{"formula": "MgRhAl4", "sg": "Pmma", "xc": "DFT-r2SCAN", "remark": "metallic, and in good metals electrons carry most of the heat", "bulk modulus divided by modulus of rigidity": 1.78, "longitudinal elastic wave velocity (vl) [km/s]": 6.58, "speed of sound (transverse waves) [km/s]": 3.73, "Debye sound velocity vD [km/s]": 4.14, "characteristic Debye temperature Θ [K]": 479, "amorphous limit of the lattice thermal conductivity [W/m·K]": 1.2}
{"formula": "orthorhombic NiSrAs2", "sg": "Cmcm", "xc": "DFT-r2SCAN", "remark": "metallic, and in good metals electrons carry most of the heat", "bulk modulus divided by modulus of rigidity": 2.26, "longitudinal elastic wave velocity (vl) [km/s]": 4.52, "speed of sound (transverse waves) [km/s]": 2.39, "Debye sound velocity vD [km/s]": 2.67, "characteristic Debye temperature Θ [K]": 293, "amorphous limit of the lattice thermal conductivity [W/m·K]": 0.70}
{"formula": "trigonal HfSc3C2S2", "sg": "P3m1", "xc": "DFT-r2SCAN", "remark": "metallic, and in good metals electrons carry most of the heat", "bulk modulus divided by modulus of rigidity": 1.35, "longitudinal elastic wave velocity (vl) [km/s]": 7.24, "speed of sound (transverse waves) [km/s]": 4.42, "Debye sound velocity vD [km/s]": 4.88, "characteristic Debye temperature Θ [K]": 587, "amorphous limit of the lattice thermal conductivity [W/m·K]": 1.5}
{"formula": "triclinic strontium tetraphosphate", "sg": "P-1", "xc": "DFT-r2SCAN", "bulk modulus divided by modulus of rigidity": 1.94, "longitudinal elastic wave velocity (vl) [km/s]": 5.34, "speed of sound (transverse waves) [km/s]": 2.95, "Debye sound velocity vD [km/s]": 3.29, "characteristic Debye temperature Θ [K]": 411, "amorphous limit of the lattice thermal conductivity [W/m·K]": 1.1}
{"formula": "V2CoSi", "sg": "Ama2", "xc": "DFT-r2SCAN", "remark": "metallic, and in good metals electrons carry most of the heat", "bulk modulus divided by modulus of rigidity": 2.00, "longitudinal elastic wave velocity (vl) [km/s]": 7.31, "speed of sound (transverse waves) [km/s]": 4.00, "Debye sound velocity vD [km/s]": 4.46, "characteristic Debye temperature Θ [K]": 582, "amorphous limit of the lattice thermal conductivity [W/m·K]": 1.6}
{"formula": "HfFe5", "sg": "F-43m", "xc": "DFT-r2SCAN", "remark": "metallic, and in good metals electrons carry most of the heat", "bulk modulus divided by modulus of rigidity": 1.78, "longitudinal elastic wave velocity (vl) [km/s]": 5.54, "speed of sound (transverse waves) [km/s]": 3.14, "Debye sound velocity vD [km/s]": 3.49, "characteristic Debye temperature Θ [K]": 438, "amorphous limit of the lattice thermal conductivity [W/m·K]": 1.2}
{"formula": "triclinic SrSbS2F", "sg": "P-1", "xc": "r²SCAN+rVV10", "bulk modulus divided by modulus of rigidity": 1.77, "longitudinal elastic wave velocity (vl) [km/s]": 3.62, "speed of sound (transverse waves) [km/s]": 2.06, "Debye sound velocity vD [km/s]": 2.29, "characteristic Debye temperature Θ [K]": 241, "amorphous limit of the lattice thermal conductivity [W/m·K]": 0.54}
{"formula": "cubic In3Pt2Ca", "sg": "Pn-3m", "xc": "DFT-r2SCAN", "remark": "metallic, and in good metals electrons carry most of the heat", "bulk modulus divided by modulus of rigidity": 4.60, "longitudinal elastic wave velocity (vl) [km/s]": 3.42, "speed of sound (transverse waves) [km/s]": 1.41, "Debye sound velocity vD [km/s]": 1.59, "characteristic Debye temperature Θ [K]": 166, "amorphous limit of the lattice thermal conductivity [W/m·K]": 0.43}
{"formula": "triclinic MoNb6Ti2", "sg": "P-1", "xc": "DFT-r2SCAN", "remark": "metallic, and in good metals electrons carry most of the heat", "bulk modulus divided by modulus of rigidity": 3.81, "longitudinal elastic wave velocity (vl) [km/s]": 5.31, "speed of sound (transverse waves) [km/s]": 2.34, "Debye sound velocity vD [km/s]": 2.64, "characteristic Debye temperature Θ [K]": 303, "amorphous limit of the lattice thermal conductivity [W/m·K]": 0.83}
{"formula": "La2Zn", "sg": "I4/mmm", "xc": "DFT-r2SCAN", "remark": "metallic, and in good metals electrons carry most of the heat", "bulk modulus divided by modulus of rigidity": 1.54, "longitudinal elastic wave velocity (vl) [km/s]": 3.28, "speed of sound (transverse waves) [km/s]": 1.94, "Debye sound velocity vD [km/s]": 2.14, "characteristic Debye temperature Θ [K]": 205, "amorphous limit of the lattice thermal conductivity [W/m·K]": 0.41}
{"formula": "NbMo4Ir5", "sg": "P4/mmm", "xc": "DFT-r2SCAN", "remark": "metallic, and in good metals electrons carry most of the heat", "bulk modulus divided by modulus of rigidity": 1.82, "longitudinal elastic wave velocity (vl) [km/s]": 5.89, "speed of sound (transverse waves) [km/s]": 3.32, "Debye sound velocity vD [km/s]": 3.69, "characteristic Debye temperature Θ [K]": 446, "amorphous limit of the lattice thermal conductivity [W/m·K]": 1.1}
{"formula": "rhombohedral nickel stannate", "sg": "R3c", "xc": "r²SCAN+U", "bulk modulus divided by modulus of rigidity": 2.09, "longitudinal elastic wave velocity (vl) [km/s]": 6.85, "speed of sound (transverse waves) [km/s]": 3.70, "Debye sound velocity vD [km/s]": 4.13, "characteristic Debye temperature Θ [K]": 553, "amorphous limit of the lattice thermal conductivity [W/m·K]": 1.6}
{"formula": "thortveitite-type lutetium pyrosilicate", "xc": "DFT-r2SCAN", "bulk modulus divided by modulus of rigidity": 2.27, "longitudinal elastic wave velocity (vl) [km/s]": 6.38, "speed of sound (transverse waves) [km/s]": 3.36, "Debye sound velocity vD [km/s]": 3.76, "characteristic Debye temperature Θ [K]": 482, "amorphous limit of the lattice thermal conductivity [W/m·K]": 1.4}
{"formula": "rhombohedral MnZnBi2O6", "sg": "R3", "xc": "r²SCAN+U", "bulk modulus divided by modulus of rigidity": 3.27, "longitudinal elastic wave velocity (vl) [km/s]": 4.33, "speed of sound (transverse waves) [km/s]": 2.02, "Debye sound velocity vD [km/s]": 2.27, "characteristic Debye temperature Θ [K]": 295, "amorphous limit of the lattice thermal conductivity [W/m·K]": 0.88}
{"formula": "tetragonal AuPd4Ti4", "sg": "I4/mmm", "xc": "DFT-r2SCAN", "remark": "metallic, and in good metals electrons carry most of the heat", "bulk modulus divided by modulus of rigidity": 3.47, "longitudinal elastic wave velocity (vl) [km/s]": 4.89, "speed of sound (transverse waves) [km/s]": 2.23, "Debye sound velocity vD [km/s]": 2.52, "characteristic Debye temperature Θ [K]": 299, "amorphous limit of the lattice thermal conductivity [W/m·K]": 0.83}
{"formula": "tetragonal Zn8Fe", "sg": "I4/mmm", "xc": "DFT-r2SCAN", "remark": "metallic, and in good metals electrons carry most of the heat", "bulk modulus divided by modulus of rigidity": 2.42, "longitudinal elastic wave velocity (vl) [km/s]": 4.51, "speed of sound (transverse waves) [km/s]": 2.33, "Debye sound velocity vD [km/s]": 2.60, "characteristic Debye temperature Θ [K]": 324, "amorphous limit of the lattice thermal conductivity [W/m·K]": 0.89}
{"formula": "tetragonal RhV", "sg": "P4/mmm", "xc": "DFT-r2SCAN", "remark": "metallic, and in good metals electrons carry most of the heat", "bulk modulus divided by modulus of rigidity": 2.57, "longitudinal elastic wave velocity (vl) [km/s]": 6.36, "speed of sound (transverse waves) [km/s]": 3.22, "Debye sound velocity vD [km/s]": 3.61, "characteristic Debye temperature Θ [K]": 453, "amorphous limit of the lattice thermal conductivity [W/m·K]": 1.3}
{"formula": "Co5NiPt4", "sg": "Pmmm", "xc": "DFT-r2SCAN", "remark": "metallic, and in good metals electrons carry most of the heat", "bulk modulus divided by modulus of rigidity": 2.43, "longitudinal elastic wave velocity (vl) [km/s]": 4.89, "speed of sound (transverse waves) [km/s]": 2.52, "Debye sound velocity vD [km/s]": 2.82, "characteristic Debye temperature Θ [K]": 358, "amorphous limit of the lattice thermal conductivity [W/m·K]": 1.0}
{"formula": "monoclinic Al2KBr7", "sg": "P2_1/c", "xc": "r²SCAN+rVV10", "bulk modulus divided by modulus of rigidity": 2.24, "longitudinal elastic wave velocity (vl) [km/s]": 2.27, "speed of sound (transverse waves) [km/s]": 1.20, "Debye sound velocity vD [km/s]": 1.34, "characteristic Debye temperature Θ [K]": 124, "amorphous limit of the lattice thermal conductivity [W/m·K]": 0.25}
{"formula": "hexagonal Ta2Sr4O9", "sg": "P6_3/m", "xc": "DFT-r2SCAN", "bulk modulus divided by modulus of rigidity": 2.15, "longitudinal elastic wave velocity (vl) [km/s]": 5.06, "speed of sound (transverse waves) [km/s]": 2.71, "Debye sound velocity vD [km/s]": 3.03, "characteristic Debye temperature Θ [K]": 360, "amorphous limit of the lattice thermal conductivity [W/m·K]": 0.93}
{"formula": "rhombohedral Sn2Rh3Zr2", "sg": "R3m", "xc": "DFT-r2SCAN", "remark": "metallic, and in good metals electrons carry most of the heat", "bulk modulus divided by modulus of rigidity": 3.12, "longitudinal elastic wave velocity (vl) [km/s]": 5.01, "speed of sound (transverse waves) [km/s]": 2.37, "Debye sound velocity vD [km/s]": 2.67, "characteristic Debye temperature Θ [K]": 299, "amorphous limit of the lattice thermal conductivity [W/m·K]": 0.77}
{"formula": "hexagonal Al3Zr4C6", "sg": "P6_3/mmc", "xc": "DFT-r2SCAN", "remark": "metallic, and in good metals electrons carry most of the heat", "bulk modulus divided by modulus of rigidity": 1.25, "longitudinal elastic wave velocity (vl) [km/s]": 8.97, "speed of sound (transverse waves) [km/s]": 5.59, "Debye sound velocity vD [km/s]": 6.16, "characteristic Debye temperature Θ [K]": 793, "amorphous limit of the lattice thermal conductivity [W/m·K]": 2.1}
{"formula": "tetragonal lead dioxide", "sg": "I4/m", "xc": "DFT-r2SCAN", "bulk modulus divided by modulus of rigidity": 4.64, "longitudinal elastic wave velocity (vl) [km/s]": 3.57, "speed of sound (transverse waves) [km/s]": 1.46, "Debye sound velocity vD [km/s]": 1.65, "characteristic Debye temperature Θ [K]": 189, "amorphous limit of the lattice thermal conductivity [W/m·K]": 0.53}
{"formula": "monoclinic AgIr3Ba4", "sg": "Pm", "xc": "DFT-r2SCAN", "remark": "metallic, and in good metals electrons carry most of the heat", "bulk modulus divided by modulus of rigidity": 2.61, "longitudinal elastic wave velocity (vl) [km/s]": 2.84, "speed of sound (transverse waves) [km/s]": 1.43, "Debye sound velocity vD [km/s]": 1.60, "characteristic Debye temperature Θ [K]": 152, "amorphous limit of the lattice thermal conductivity [W/m·K]": 0.32}